First-principles data

Calculations on tetragonal Pt5Au (P4/mmm, No. 123) with SG4 yield a volume of the conventional unit cell (6 atoms) of 91.67 Å³.

With GFN1-xTB (tight binding), we obtain for hexagonal diamond silicon a volume of the conventional unit cell of 88.10 Å³, a number of atoms in the cell of 4 and a volume per atom of 22.02 Å³.

With PET-MAD-S 1.6 (machine-learned potential), we obtain for tetragonal AgAu5In2 (I4/mmm, No. 139) a volume of the conventional unit cell (16 atoms) of 297.0 Å³ and a volume per atom of 18.56 Å³.

With DFT-PBEsol, we obtain for tetragonal RbBrF (I4/mmm, No. 139) a volume of the conventional unit cell of 314.6 Å³, a number of formula units Z of 4 and a volume per atom of 26.21 Å³.

With DFT-r2SCAN, we obtain for orthorhombic Be4SiO3N2 (Cmc2_1, No. 36) a volume of the conventional unit cell (Z = 4) of 299.2 Å³.

With r²SCAN+rVV10, we obtain for Ba2SiSe3S (P21/m) a volume of the conventional unit cell (14 atoms) of 409.8 Å³.

Calculations on Hf3TiO8 (Cmmm) with SevenNet-l3i5 (machine-learned potential) yield a volume of the conventional unit cell (24 atoms) of 252.6 Å³.

Calculations on cubic SnSiO4 (F-43m, No. 216) with SevenNet-0 (machine-learned potential) yield a volume of the conventional unit cell of 548.2 Å³, a number of formula units Z of 4 and a volume per atom of 22.84 Å³.

Calculations on In2AlGaTe4 (P1) with DFT (LDA) yield a volume of the conventional unit cell of 234.4 Å³, a number of formula units Z of 1 and a volume per atom of 29.31 Å³.

With DFT-HSE06, we obtain for rock-salt indium phosphide a volume of the conventional unit cell (Z = 4) of 164.1 Å³.

Calculations on SrBiAs (Cmcm) with PET-OMat-S (machine-learned potential) yield a volume of the conventional unit cell of 367.5 Å³ and a number of formula units Z of 4.

Calculations on monoclinic Sr4HfZrO8 (P2/m, No. 10) with SevenNet-l3i5 (machine-learned potential) yield a volume of the conventional unit cell of 214.1 Å³ and a number of formula units Z of 1.